DFT results

## HfZr3Pd12 [P4/mmm]
r²SCAN results
energy above hull: 25 meV/atom
cohesive energy: 5.37 eV/atom
states at Fermi level: 0.25 per eV per atom
unenhanced Sommerfeld coefficient: 9.6 mJ/(mol K²)
density: 11.27 g/cm³
formation energy with spin-orbit coupling: -0.829 eV/atom